Calculated properties

According to r2SCAN meta-GGA, tetragonal CaMg2Pd9 (P4/mmm, No. 123) has a calcium electric field gradient (Vzz) of -0.10 ×10²¹ V/m², an asymmetry parameter of the electric field gradient at Ca of 0.00, an absolute value of the nuclear quadrupole coupling constant of calcium of 0.103 MHz, a max. NQR freq. (Ca) of 0.022 MHz, a magnesium electric field gradient (Vzz) of -0.07 ×10²¹ V/m² and an asymmetry parameter of the electric field gradient at Mg of 0.00.
According to r2SCAN meta-GGA, CoRh2Ir (I4/mmm) has a shear modulus of 153 GPa, an elastic modulus of 385 GPa, a Poisson ratio of 0.26, a calculated density of 14.3 g/cm³, a bulk modulus (K) of 271 GPa and a universal anisotropy index (5G_V/GR + KV/KR − 6) of 0.47.
According to r2SCAN meta-GGA, Fe3Pd (P4/mmm) has a palladium electric field gradient (Vzz) of -2.94 ×10²¹ V/m², an asymmetry parameter of the electric field gradient at Pd of 0.00, an absolute value of the nuclear quadrupole coupling constant of palladium of 46.9 MHz and a max. NQR freq. (Pd) of 14.1 MHz.
According to r²SCAN+rVV10 and r²SCAN, hexagonal CdTe (cadmium telluride) (P6_422, No. 181) (remark: signs depend on the cell's orientation) has a piezoelectric stress constant (e14) of 0.31 C m⁻².
At the r²SCAN+rVV10 level, monoclinic RbICl6 (C2/c, No. 15) shows an elastic stiffness constant C44 of 7.9 GPa, an elastic stiffness constant C55 of 7.8 GPa, an elastic stiffness constant C66 of 7.4 GPa, an elastic stiffness constant C15 of -0.7 GPa, an elastic stiffness constant C25 of -0.2 GPa and an elastic stiffness constant C35 of 1.9 GPa.
According to r2SCAN meta-GGA, antimony-121 Mössbauer spectra of α-silver antimony sulfide (C2/c, No. 15) has an isomeric shift of Sb referred to InSb of -4.81 mm/s, a Mössbauer quadrupole coupling of antimony of 10.44 mm/s, an antimony electric field gradient (Vzz) of -23.8 ×10²¹ V/m² and an asymmetry parameter of the electric field gradient at Sb of 0.30.
According to r²SCAN with spin–orbit coupling, n-type carriers in monoclinic Y4Te3Se4 (C2/m, No. 12) has a (PF/τ)_max (300 K) of 30 ×10¹⁰ W/(m K² s), a (PF/τ)_max (600 K) of 48 ×10¹⁰ W/(m K² s) and a (PF/τ)_max (900 K) of 55 ×10¹⁰ W/(m K² s).
According to r²SCAN+rVV10, perovskite Ti3AlN(111) on a fluorite-type PrH2(111) substrate has a work of interfacial separation of 2.21 J/m2, a closest atomic contact across the interface of 1.97 Å and a contact potential difference of 1.76 eV.
At the r2SCAN meta-GGA level, orthorhombic YSc2Se4 (Cmcm, No. 63) shows an electronic DOS at the Fermi energy of 0.47 per eV per atom.
At the r2SCAN meta-GGA level, tetragonal Mg2HgN2 (I4/mmm, No. 139) shows a V/N of 12.9 Å³/atom.
At the r2SCAN meta-GGA level, orthorhombic Zr6Fe2Pd (Immm, No. 71) shows an intraband plasma frequency of 1.91 eV, a vF,rms of 1.76 ×10⁵ m/s, a λ × ρ0 of 25.7 ×10⁻¹⁶ Ω m², a minimum plasma energy ħω_p of 1.76 eV, an ωp,max of 2.13 eV and a resistivity–mean free path product along the best axis of 21.0 ×10⁻¹⁶ Ω m².
At the r²SCAN+rVV10 level, P-6m2 WC(10-10) on Pm-3m CoAl(110) shows a work of interfacial separation of 4.63 J/m2, a closest atomic contact across the interface of 1.85 Å and a contact potential difference of 0.430 eV.
According to r²SCAN+rVV10, corrected for spin-orbit coupling, tetragonal ZnSnSb2 (zinc tin antimonide) (I-42d, No. 122) has a calculated energy band gap of 0.00 eV. Experimentally, it has a band gap of 0.4 eV (chalcopyrite, 298 K).
According to DFT (PBEsol), monoclinic Li2ZnSnS2Se2 (C2, No. 5) has a V/N of 22.3 Å³/atom.
At the r2SCAN meta-GGA level, a neutral Ta vacancy in CaAlTaO5 (C2/c) (Ta-rich) shows a formation energy without structural relaxation of 20.81 eV and a change in net magnetisation of 1 μB.
According to PBEsol+DMFT at 600 K with a fixed double counting, paramagnetic, SrCaCo4P4 (P4/mmm) (double counting: fixed, bands: pbesol, kelvin: 600) has an energy gap from paramagnetic DMFT of 0.0 eV, a mass renormalisation factor within DMFT of 1.53, a DMFT Sommerfeld coefficient Cel/T per formula unit of 47.5 mJ/(mol K²), a largest long-lived local moment of the paramagnet along a single axis from dynamical mean-field theory of 0.32 μB and a largest DMFT instantaneous on-site magnetic moment (z component) of 1.39 μB.
At the r²SCAN+rVV10 level, BaSn3Te4 (Cmmm) shows an electron DOS effective mass of 0.21 mₑ, an effective density of states in the conduction band at 300 K of 2.5e+18 cm⁻³, a gap to the next-higher conduction band of 0.02 eV, a hole mass of 0.086 mₑ, a hole DOS effective mass of 0.086 mₑ and a Nv at 300 K of 6.3e+17 cm⁻³.
According to r2SCAN meta-GGA, orthorhombic sulfate of potash has a ΔEf of -2.05 eV per atom. Measurements on K2SO4 (Pnma) find a formation enthalpy of -1438 kJ/mol (orthorhombic).
According to r2SCAN meta-GGA, tetragonal SrAu12 (I4/mmm, No. 139) has a 4d-projected local density of states at the Fermi level per eV per strontium atom of 0.26 and a 5d-projected local density of states at the Fermi level per eV per gold atom of 0.068.
At the r2SCAN meta-GGA level, the V_W (q = 0) defect in rhombohedral Y6WO12 (R-3, No. 148) (W-rich) shows a ΔEf of 15.97 eV.
According to HSE06 with spin–orbit coupling, hole transport in orthorhombic LaAsS (Pnma, No. 62) has an absolute Seebeck coefficient S(T = 300 K) at doping level N = 1e+18 cm⁻³ of 120 μV/K, an absolute Seebeck coefficient S(T = 300 K) at doping level N = 1e+19 cm⁻³ of 131 μV/K and an absolute Seebeck coefficient S(T = 300 K) at doping level N = 1e+20 cm⁻³ of 34 μV/K.
According to r2SCAN meta-GGA, K2Mg(SeO3)2 (R-3m) has a potassium electric field gradient (Vzz) of -1.39 ×10²¹ V/m², an asymmetry parameter of the electric field gradient at K of 0.00, an absolute value of the nuclear quadrupole coupling constant of potassium of 2.03 MHz, a max. NQR freq. (K) of 1.01 MHz, a magnesium electric field gradient (Vzz) of -0.30 ×10²¹ V/m² and an asymmetry parameter of the electric field gradient at Mg of 0.00.
According to r2SCAN meta-GGA, orthorhombic Hf5ZrZn6 (Immm, No. 71) has an intraband plasma frequency of 2.47 eV, a vF,rms of 4.33 ×10⁵ m/s, a λ × ρ0 of 36.6 ×10⁻¹⁶ Ω m², a minimum plasma energy ħω_p of 2.37 eV, an ωp,max of 2.54 eV and a resistivity–mean free path product along the best axis of 34.6 ×10⁻¹⁶ Ω m².
According to r²SCAN with spin–orbit coupling, cubic Fr2NaScF6 (Fm-3m, No. 225) has a spin-splitting energy ΔE (VB) of 0.00 meV, a spin-splitting coefficient αVB of 0.00 eV Å, a conduction-band spin splitting of 0.00 meV and a conduction-band spin-splitting constant α of 0.00 eV Å.
At the Boltzmann equation in r²SCAN level, orthorhombic CsSbTeO6 (Imma, No. 74) shows a ratio of coherence conductivity κc to total lattice thermal conductivity κL at 300 K (BTE with the r2SCAN functional) of 5.69 %, a κL,max/κL,min at 300 K (r2SCAN, BTE) of 1.18, a lowest principal lattice thermal conductivity at 300 K from the phonon Boltzmann equation with r2SCAN force constants of 5.58 W/(m·K), an average relative linewidth ⟨Γ/ω⟩ at 300 K from the r2SCAN phonon Boltzmann equation of 1.39 % and an isotropic average of the lattice thermal conductivity at 300 K at the r2SCAN level of 6.01 W/(m·K).
According to HSE06 hybrid DFT, rhombohedral Pb7Se3Te4 (R-3m, No. 166) (R-3m order with 43% unlike pairs) has a calculated energy band gap of 1.03 eV.
At the DFT (PBEsol) level, BaPd2SnSb (P4/nmm) shows a ΔEf of -0.81 eV per atom.
According to r²SCAN+rVV10, cubic ordered InSb0.25As0.75 (P-43m, No. 215) (at 600 K) has a frequency below which phonons contribute 50% of κL of 30 1/cm and a frequency below which phonons contribute 90% of κL of 82 1/cm.
According to r2SCAN meta-GGA, the (100) surface plane of tetragonal MgCu2SiSe4 (I-42m, No. 121) (11.3 Å film) has a surface energy per unit area of 0.78 J/m2.
At the HSE06 hybrid DFT level, orthorhombic Y2Mo3O12 (yttrium molybdate) (Pba2, No. 32) shows a calculated lowest direct bandgap of 5.05 eV and a calculated Eg^SOC of 5.03 eV. When Y2Mo3O12 (phase not stated) is measured, the optical gap is 4.1 eV (undoped, sol-gel sample, absorbs water, optical absorption).
At the r²SCAN+rVV10 level, rhombohedral Cs3AuTe2 (R-3c, No. 167) shows a basal-plane hole effective mass of 2.5 mₑ and a hole mass parallel to the c-axis of 3.0 mₑ.
At the r²SCAN+rVV10 level, tetragonal Cs5CoO2Te (P4/mmm, No. 123) shows a Te 5s orbital occupancy per atom of 1.8, a Te 5s-band center vs. VBM (occupied states) of -10.62 eV, a Te 5p orbital occupancy per atom of 5.3 and a Te 5p-band center vs. VBM (occupied states) of -2.13 eV.